Computed values

Task: estimate the r²SCAN+rVV10 result for SSbU (space group I4/mmm, No. 139).
Answer: density 8.88 g/cm³, energy above competing phases 23 meV/atom, cohesive energy 5.22 eV/atom and states at Fermi level 0.48 per eV per atom

Q: What does r²SCAN give for glaucochroite (CaMnO<sub>4</sub>Si)?
A: The magnetic moment is 0.00 μB/atom.

Task: estimate the HSE06 result for F<sub>6</sub>MgSn<sub>2</sub> (space group P3m1, No. 156).
Answer: computed least direct gap 5.35 eV

Q: What does r²SCAN give for B<sub>2</sub>O<sub>6</sub>RbV (space group Cc, No. 9) (metal: Li)?
A: The reduction limit against Li is 2.92 V and the capacity for Li of the first step of reduction is 53 mAh/g.